Simulation summary

dielectric-dependent PBE0 predicts that a film of a-P₀.₅Ti₀.₅O₁.₉₃N₀.₂₁ on GaN (remark: a learned potential made the glass) has a computed E_g,ins of 5.542 eV.